Simulation summary

BEEF-vdW gives WCo7 (space group Fm-3m) a volume of the unit cell of 367.5 Å³ and a number of formula units Z of 4. DFT (PBEsol) gives CuIn (space group R-3m) a volume of the unit cell (hexagonal axes) of 104.3 Å³ and a number of atoms in the cell of 6. DFT (PBEsol) predicts that CoB (cobalt monoboride) (space group Pnma) has a volume of the unit cell of 60.14 Å³ and a number of formula units Z of 4. DFT (PBEsol) predicts that Ga2Al2N3As (space group Cmm2) has a volume of the unit cell of 214.2 Å³ and a number of atoms in the cell of 16. DFT (PBE) gives WRu3O8 (space group Cmmm) a volume of the unit cell of 262.1 Å³ and a number of atoms in the cell of 24. DFT (PBEsol) gives FePb2SeTe2 (space group C2/m) (remark: doubtful: the cells may differ in a second way, such as a distortion that only some of them made, so their differences needn't come from the stated change) a volume of the unit cell (24 atoms) of 667.1 Å³. r²SCAN+U gives Ra2CuPoO6 (space group I4/mmm) a volume of the unit cell of 301.4 Å³ and a number of formula units Z of 2. PBE+D3(BJ) predicts that Td-tungsten(IV) selenide has a volume of the unit cell of 245.2 Å³ and a number of formula units Z of 4.